DFT results

At the HISS level, Au1 Pd4 Sc1 (space group F-43m) shows a unit cell volume (24 atoms) of 398.1 Å³ and a volume per atom of 16.59 Å³.
At the MS2 level, Nb1 W1 (space group Cmmm) shows a unit cell volume of 66.20 Å³ and a number of formula units Z of 2.
According to MACE-MPA-0 (machine-learned potential), Nb1 O4 Y1 (space group Pmn21) has a unit cell volume of 161.6 Å³ and a number of atoms in the cell of 12.
According to WC, Ba1 S3 Zr1 (space group Pm-3m) has a unit cell volume of 123.1 Å³, a number of formula units Z of 1 and a volume per atom of 24.63 Å³.
According to PET-OMat-S (machine-learned potential), Pt1 Rh1 Sc1 Zn1 (space group F-43m) has a unit cell volume (16 atoms) of 249.5 Å³ and a volume per atom of 15.60 Å³.
According to r2SCAN, Al1 Ge2 Mg2 P5 (space group P21) has a unit cell volume of 871.2 Å³, a number of atoms in the cell of 40 and a volume per atom of 21.78 Å³.
At the PBEsol level, BaCaRuBO6 (space group F-43m) (remark: not the ground state; doubtful) shows a unit cell volume (Z = 4) of 413.2 Å³.
According to r2SCAN, MnPd6Bi (space group Fm-3m) has a unit cell volume (32 atoms) of 513.9 Å³ and a volume per atom of 16.06 Å³.
According to r2SCAN, Ag1 Au2 In2 Pd1 (space group P-4m2) has a unit cell volume of 127.6 Å³ and a number of atoms in the cell of 6.
According to LDA, Co6 Mn1 Ni1 (space group P4/mmm) (remark: doubtful) has a unit cell volume (Z = 1) of 78.96 Å³.
At the r2SCAN level, As4 Hf3 Ir4 Zr1 (space group P-43m) shows a unit cell volume of 227.4 Å³, a number of atoms in the cell of 12 and a volume per atom of 18.95 Å³.
According to SevenNet-l3i5 (machine-learned potential), CdZnSSe (space group Cm) has a unit cell volume of 199.9 Å³, a number of atoms in the cell of 8 and a volume per atom of 24.99 Å³.
According to r2SCAN, Cs1 Li1 Te1 (space group Cmce) has a unit cell volume (24 atoms) of 940.3 Å³.
At the PET-OMat-S (machine-learned potential) level, δ-AuSn (space group P63/mmc) shows a unit cell volume (Z = 2) of 95.45 Å³ and a volume per atom of 23.86 Å³.
At the PBE level, Al1 B1 N1 P1 (space group P3m1) shows a unit cell volume (4 atoms) of 46.55 Å³.
At the r2SCAN level, Fe3 O12 Pd1 Sm4 (space group P21/c) shows a unit cell volume of 473.2 Å³ and a number of formula units Z of 2.
At the r2SCAN+rVV10 level, Br6 Cd1 K1 Sc1 (space group P-31c) shows a unit cell volume (18 atoms) of 588.6 Å³ and a volume per atom of 32.70 Å³.
According to r2SCAN, MgCd5Te6 (space group R3) has a unit cell volume (hexagonal axes, 36 atoms) of 1261 Å³.
At the PBEsol level, H4 Na4 S3 Te1 (space group Cm) shows a unit cell volume (24 atoms) of 423.4 Å³ and a volume per atom of 17.64 Å³.
According to HSE06, PbFCl-type ZrOS has a unit cell volume of 81.36 Å³ and a number of formula units Z of 2.
According to PET-OMAD-S (machine-learned potential), Ta5NbN3 (space group Cm) has a unit cell volume (Z = 2) of 236.1 Å³.
According to r2SCAN+U, Lu2Mn2O7 (space group Fd-3m) has a unit cell volume (88 atoms) of 944.2 Å³ and a volume per atom of 10.73 Å³.
According to r2SCAN+U, wurtzite CoO (space group P63mc) has a unit cell volume (Z = 2) of 47.76 Å³.
At the r2SCAN level, CoWF6 (space group R-3) shows a unit cell volume (hexagonal axes) of 317.9 Å³ and a number of atoms in the cell of 24.
According to PBE+D3(BJ), S1 Se1 Sn1 (space group P3m1) has a unit cell volume of 143.8 Å³ and a number of formula units Z of 2.
According to r2SCAN, Ba2 La1 Na1 O12 Ti4 (space group I4/mmm) has a unit cell volume of 487.6 Å³ and a number of formula units Z of 2.
According to r2SCAN, In5 P3 Te3 (space group Pc) has a unit cell volume (Z = 2) of 667.7 Å³.
At the r2SCAN+D3(BJ) level, alpha-V2O5 (space group Pmmn) shows a unit cell volume (Z = 2) of 174.1 Å³.
According to HSE06, Ir2 Te1 (space group P63/mmc) has a unit cell volume (Z = 2) of 109.8 Å³.
According to PBEsol, Cr1 Mo2 N6 W3 (space group R3) has a unit cell volume (hexagonal axes, Z = 3) of 344.9 Å³.
At the vdW-DF-cx level, N2 Nb1 Ti1 (space group P4/mmm) shows a unit cell volume of 40.71 Å³, a number of formula units Z of 1 and a volume per atom of 10.18 Å³.
According to r2SCAN, Co1 Gd1 Os1 Si2 (space group I-4m2) has a unit cell volume of 158.6 Å³ and a number of atoms in the cell of 10.